DFT results

Ca3Ag8Zn3 [Immm] | r2SCAN | nearest neighbours (Ag–Zn): 2.57 Å | nearest neighbours (Ca–Ag): 3.16 Å
Mg3V2O8 [R-3m], interstitial H (H_{i}) | DD-RSH-CAM | transition level above valence band (+1/0): 3.00 eV | transition level below conduction band (+1/0): 3.92 eV
Sc4NiRu2In [R-3m] | r2SCAN | absorption of a small sphere in water (400 to 700 nm): 15 μm²/μm³ | absorption of a small sphere in water (700 to 1350 nm): 8.1 μm²/μm³
TbZrSb [I4/mmm] | r2SCAN+rVV10 | interband ε2 (3 eV): 12 | interband ε2 (5 eV): 9.9
MgNi2O4 [I41/a] | r2SCAN+U shifted to the HSE06 gap | refractive index at long wavelengths: 2.41 | electronic permittivity: 5.83 | refractive index at 589 nm: 2.75 | birefringence at long wavelengths: 0.088 | birefringence at 589 nm: 0.016 | onset of direct absorption at 1 per μm: 2.41 eV
Ge3Te4 [Pnma] | r2SCAN | net magnetic moment: 0.00 μB per atom
Ca2AuZn3Al4 [P-4m2] | r2SCAN | volume: 19.4 Å³ per atom
BaAl2Si2O8 [P-3], (10-10) surface, ending in half a plane of BaO2 over AlSiO, from the bulk band edges | HSE06 | surface ionization energy: 8.73 eV
La6BiSe3S2 [C2/m] | r2SCAN+rVV10 | interband ε2 (0.5 eV): 50 | interband ε2 (0.75 eV): 15 | interband ε2 (1 eV): 6.4 | interband ε2 (1.25 eV): 3.8 | interband ε2 (1.5 eV): 2.8 | interband ε2 (2 eV): 3.1
Ba4InSbO8 [Cmmm] | r2SCAN | electrons per atom (filled shells, Sb 5s): 0.7 | band centre from the valence band top (filled shells, Sb 5s): -7.50 eV | electrons per atom (filled shells, Sb 5p): 1.1 | band centre from the valence band top (filled shells, Sb 5p): -4.16 eV | electrons per atom (filled shells, O 2p): 5.2 | band centre from the valence band top (filled shells, O 2p): -1.43 eV
MnGa2Se2S2 [P1] | r2SCAN (remark: without LO-TO splitting) | highest zone-center phonon frequency: 342 cm⁻¹
ordered Mg0.75Zn0.25Zr3 [P4/mmm] | r2SCAN | reflectance (450 nm): 51 % | reflectance (550 nm): 55 % | reflectance (633 nm): 59 % | reflectance (650 nm): 60 %
Sc2Zr [C2/m] | r2SCAN | magnetisation: 0.12 T | spin polarisation at Fermi level: 4 %
YCo2Zn [R3m], (11-20) surface, 4.0 Å film | HSE06 | density of states within about 0.2 eV of the Fermi level: 0.247 states/eV per atom | spin polarisation near the Fermi level: 45.61 % | largest spin moment on one atom: 1.959 μB
BaAgI2Br [C2] | r2SCAN+D3(BJ) | lowest optical phonon at the zone centre (negative if imaginary): 11.66 cm⁻¹ | mean electronic relative permittivity: 3.928 | long-wavelength refractive index (mean over directions): 1.982
Ni5OF8 [Immm] | r2SCAN+U | shear modulus: 22 GPa | Young's modulus: 61 GPa
W3MnRh4 [Pmm2], double counting: fixed, bands: r2scan, kelvin: 600 | r2SCAN+DMFT at 600 K with a fixed double counting | magnetic ions' share of the states at the poorer edge of the gap by DMFT, taken as 0 if there is no gap or a wide band sets it: 0.00 %
CdAs2 [I4122] | r2SCAN+rVV10 and r2SCAN | mean longitudinal polar phonon: 14 meV
Mg5Pd4Al [P4/mmm] | r2SCAN | electrons per atom (filled shells, Pd 4d): 9.7 | band centre from the Fermi level (filled shells, Pd 4d): -3.27 eV | electrons per atom (filled shells, Al 3p): 2.9 | band centre from the Fermi level (filled shells, Al 3p): -3.08 eV
C3H8BrNPd [P21/c] | r2SCAN+rVV10 | quadrupole coupling size (Br): 170 MHz | highest NQR line (Br): 85.5 MHz
MnSAt [Pmmn] | r2SCAN+rVV10 | quadrupole coupling size (S): 7.47 MHz | highest NQR line (S): 4.05 MHz | field gradient Vzz (At): -91.0 ×10²¹ V/m² | field gradient's asymmetry (At): 0.33
Ba3Bi4O12 [Im-3m], (211)-oriented surface | r2SCAN | surface energy: 0.84 J/m²
Ba2SrTi3O9 [P3m1] | HSE06 | theoretical smallest direct gap: 3.931 eV
W2SeS2Te [Cm], +1% uniaxial strain along [001], other dimensions held | r2SCAN+rVV10 | energy relative to the unstrained cell: 1.285 meV/atom | uniaxial stress, positive in tension: 1.974 GPa
Co2In2Ga [Immm] | r2SCAN | resistivity times mean free path along worst axis: 20.0 ×10⁻¹⁶ Ω m² | spin polarisation of current: 65 %
SmOF [R-3m] | r2SCAN | mean Bader charge (Sm): 2.26 e | mean Bader charge (O): -1.41 e | mean Bader charge (F): -0.85 e
CaLaPd6Au4 [Immm] | HSE06 | formation energy: -0.62 eV per atom
Sc4Ti3O12 [P1] | r2SCAN (remark: signs depend on the cell's orientation) | piezoelectric strain coefficient (d31): 0.9 pC/N | piezoelectric strain coefficient (d32): -1.1 pC/N | piezoelectric strain coefficient (d33): 2.5 pC/N | piezoelectric strain coefficient (d34): -1.8 pC/N | piezoelectric strain coefficient (d35): -1.6 pC/N | piezoelectric strain coefficient (d36): 1.9 pC/N
Au3F8 [P21/c], (10-1)-oriented surface, outermost layer F, subsurface AuF2, from the bulk band edges | r2SCAN+rVV10 | surface electron affinity: 6.41 eV
ordered ZnSe0.5Te0.5 [R-3m] | r2SCAN (remark: without LO-TO splitting) | highest zone-center phonon frequency: 169 cm⁻¹
MgZn2SSe2 [I-4m2], neutral S-site vacancy (VS), 54-atom cell | HSE06 | theoretical widest gap near the Fermi level: 2.336 eV | theoretical gap between filled and empty levels: 2.336 eV
Ni3Rh2 [Immm] | r2SCAN | nearest neighbours (Ni–Rh): 2.53 Å | nearest neighbours (Ni–Ni): 2.56 Å